Simulation summary

Cs₂NiO₃ (space group No. 63)
functional: r2SCAN
cell volume: 531.6 Å³
number of formula units Z: 4

Si₃GeSn₂ (space group No. 119)
functional: PBEsol
cell volume (12 atoms): 299.7 Å³

ScNiGa5 (space group P4/mmm)
functional: LDA
cell volume (7 atoms): 106.4 Å³

In4NPAs2 (space group R3m)
functional: HSE06
cell volume (hexagonal axes): 583.1 Å³
number of formula units Z: 3

K₄AuCuAsP (space group No. 8)
functional: vdW-DF-C09
cell volume (16 atoms): 423.7 Å³

HfC (space group P63mc)
functional: PBEsol
cell volume (8 atoms): 113.6 Å³

In23Se28 (space group Cm)
functional: r2SCAN+rVV10
cell volume (Z = 2): 2642 Å³

In₃AlAs₄ (space group No. 8)
functional: PBEsol
cell volume (16 atoms): 426.4 Å³

Pr₃Zn₁₁ (space group No. 71)
functional: r2SCAN
cell volume (28 atoms): 523.9 Å³

Cu2GeTe3 (space group Imm2)
functional: r2SCAN
cell volume (12 atoms): 324.6 Å³

Th₅In₃ (space group No. 140)
functional: r2SCAN
cell volume: 992.0 Å³
number of atoms in the cell: 32
volume per atom: 31.00 Å³

niobium indium carbide (space group No. 166)
functional: LDA
cell volume (hexagonal axes): 183.3 Å³
number of atoms in the cell: 12
volume per atom: 15.27 Å³

NaCl-type cesium chloride
functional: PBEsol+D3(BJ)
cell volume: 311.2 Å³
number of formula units Z: 4

Sr2LaRuO6 (space group P-1)
functional: PBEsol
remark: not the ground state
cell volume (Z = 1): 144.6 Å³

lanthanum niobate (space group No. 115)
functional: r2SCAN
cell volume (Z = 1): 75.65 Å³

In₅AlP₆ (space group No. 156)
functional: GFN1-xTB (tight binding)
cell volume (Z = 1): 307.6 Å³
volume per atom: 25.63 Å³

Pt8Zn4Si3Ge (space group Cm)
functional: r2SCAN
cell volume: 513.1 Å³
number of formula units Z: 2

hafnium germanate (space group No. 113)
functional: PBEsol
cell volume (Z = 2): 132.0 Å³

K₄HgP₂ (space group No. 166)
functional: PBEsol
cell volume (hexagonal axes): 727.1 Å³
number of atoms in the cell: 21

Ba₂GaAgO₄ (space group No. 123)
functional: r2SCAN
cell volume: 131.6 Å³
number of formula units Z: 1

Li₂BeAs (space group No. 129)
functional: r2SCAN
cell volume: 133.1 Å³
number of atoms in the cell: 8

CF4 (space group C2/c)
functional: PET-MAD-S 1.6+D3(BJ) (machine-learned potential)
cell volume (20 atoms): 237.0 Å³
volume per atom: 11.85 Å³

Hf4Ir3Cu (space group Pmm2)
functional: r2SCAN
cell volume: 141.4 Å³
number of atoms in the cell: 8
volume per atom: 17.68 Å³

TiFePt₃ (space group No. 15)
functional: r2SCAN
cell volume (20 atoms): 295.0 Å³